Calculations on Ho$_2$O$_2$(SO$_4$) (holmium oxysulfate) in C2/c (T/K = 600) with DFT-r2SCAN yield a phonon frequency below which 50% of the heat is carried of 78 cm⁻¹ and a phonon frequency below which 90% of the heat is carried of 489 cm⁻¹. Calculations on Ca$_3$Mo$_2$O$_7$ in Cc (T/K = 300) with r2SCAN+U yield a phonon frequency below which 50% of the heat is carried of 71 cm⁻¹ and a phonon frequency below which 90% of the heat is carried of 196 cm⁻¹. With r2SCAN+U, we obtain for chrysoberyl-type beryllium chromite (T/K = 300) a phonon frequency below which 50% of the heat is carried of 108 cm⁻¹ and a phonon frequency below which 90% of the heat is carried of 226 cm⁻¹. With DFT-r2SCAN, we obtain for MgTiIrAl in F$\bar{4}$3m (T/K = 600) a phonon frequency below which 50% of the heat is carried of 74 cm⁻¹ and a phonon frequency below which 90% of the heat is carried of 228 cm⁻¹. Calculations on ullmannite-type IrSbSe (T/K = 300) with DFT-r2SCAN yield a phonon frequency below which 50% of the heat is carried of 58 cm⁻¹ and a phonon frequency below which 90% of the heat is carried of 114 cm⁻¹. Calculations on ZnS (zinc sulfide) in P3m1 (T/K = 600) with DFT-r2SCAN yield a phonon frequency below which 50% of the heat is carried of 61 cm⁻¹ and a phonon frequency below which 90% of the heat is carried of 117 cm⁻¹. With DFT-r2SCAN, we obtain for Tb$_3$CuSnS$_7$ in P6$_3$ (T/K = 300) a phonon frequency below which 50% of the heat is carried of 33 cm⁻¹ and a phonon frequency below which 90% of the heat is carried of 84 cm⁻¹. Calculations on GaGeSe in R$\bar{3}$m (T/K = 300) with r2SCAN+rVV10 yield a phonon frequency below which 50% of the heat is carried of 55 cm⁻¹ and a phonon frequency below which 90% of the heat is carried of 105 cm⁻¹. With r2SCAN+rVV10, we obtain for Ba$_2$I$_3$Br in C2/m (T/K = 300) a phonon frequency below which 50% of the heat is carried of 17 cm⁻¹ and a phonon frequency below which 90% of the heat is carried of 46 cm⁻¹. With DFT-r2SCAN, we obtain for rock salt terbium monosulfide (T/K = 600) a phonon frequency below which 50% of the heat is carried of 49 cm⁻¹ and a phonon frequency below which 90% of the heat is carried of 76 cm⁻¹. Calculations on PbGe(PO$_4$)$_2$ in C2/c (T/K = 300) with DFT-r2SCAN yield a phonon frequency below which 50% of the heat is carried of 128 cm⁻¹ and a phonon frequency below which 90% of the heat is carried of 417 cm⁻¹. With r2SCAN+rVV10, we obtain for 3R-molybdenum diselenide in R3m (T/K = 600) a phonon frequency below which 50% of the heat is carried of 64 cm⁻¹ and a phonon frequency below which 90% of the heat is carried of 128 cm⁻¹. Calculations on Cr$_2$VMoO$_6$ in R3 (T/K = 300) with r2SCAN+U yield a phonon frequency below which 50% of the heat is carried of 87 cm⁻¹ and a phonon frequency below which 90% of the heat is carried of 232 cm⁻¹. With DFT-r2SCAN, we obtain for Na4PbO4 in P-1 (at 300 K) a phonon frequency below which 50% of the heat is carried of 39 cm⁻¹ and a phonon frequency below which 90% of the heat is carried of 145 cm⁻¹. With r2SCAN+rVV10, we obtain for GeSeS in Pmm2 (T/K = 600) a phonon frequency below which 50% of the heat is carried of 62 cm⁻¹ and a phonon frequency below which 90% of the heat is carried of 131 cm⁻¹. Calculations on palladinite (palladium oxide) (T/K = 600) with DFT-r2SCAN yield a phonon frequency below which 50% of the heat is carried of 106 cm⁻¹ and a phonon frequency below which 90% of the heat is carried of 214 cm⁻¹.